DFT results

Crystal	Space group	System	Functional	Result
EuAuCd	Pnma	-	r2SCAN meta-GGA	B_0 58 GPa
InGdBa₂Se₅	Cmc2₁, orthorhombic	temp. 600 K	r2SCAN+rVV10	κ_L along a in a single 100 nm grain 1.3 W/m·K; b-axis κ_ph within one 100 nm crystallite 0.47 W/m·K; κ_L ∥ c (within one 100 nm grain) 0.57 W/m·K
PtGeO₂	P4/nmm, tetragonal	-	r2SCAN+rVV10	mean atomic volume 12.4 Å³ per atom
LaSrAsSe	P2₁/m, monoclinic	-	HSE06 hybrid DFT	computed VBM–CBM gap 1.32 eV